Simulation summary

* RuBiSe (P2$_{1}$/c, monoclinic): DFT (LDA) theoretical band-gap energy 0.32 eV
* In$_{3}$As$_{2}$S (P$\bar{3}$m1, trigonal): hybrid DFT (HSE06) frequency of the lowest Γ-point optical mode (negative values denote imaginary frequencies) 45.21 cm^-1
* Co$_{2}$Pd$_{2}$Cu$_{3}$ (Imm2, orthorhombic): PBEsol+DMFT maximum PM-phase persistent d-shell moment 1.695 μ_B, maximum instantaneous local moment of a d shell 1.883 μ_B
* BIBO (BiB$_{3}$O$_{6}$): r²SCANh C$_{33}$ 134 GPa, C$_{44}$ 14.4 GPa, C$_{66}$ 74.3 GPa
* Li$_{2}$AgPO$_{4}$ (I$\bar{4}$2m, tetragonal): PBEsol+D3(BJ) (remark: doubtful) hole effective mass (harmonic mean over directions) 1.508 m_0
* CdGe4Te5 (I4/mmm): PET-OMat-S (machine-learned potential) (remark: without LO-TO splitting) highest optical phonon frequency at Γ 128 cm^-1
* copper antimony disulfide (001)/silicon disulfide (010) interface: r²SCAN+rVV10 with HSE06 band edges band offset VBM(CuSbS$_{2}$) − VBM(SiS$_{2}$) 1.35 eV, band offset CBM(CuSbS$_{2}$) − CBM(SiS$_{2}$) -0.89 eV
* CaZrSb$_{2}$ (R3m, rhombohedral): r²SCAN+rVV10 modulus of the zirconium nuclear quadrupole coupling e²Qq/h 14.0 MHz, highest-frequency Zr NQR line 4.20 MHz